Compound	Symmetry	Functional	n-type conductivity effective mass from HSE06 bands [mₑ]
cubic MgS	F-43m, No. 216	a thermal average over PBEsol's bands (fitted to HSE06's)	0.291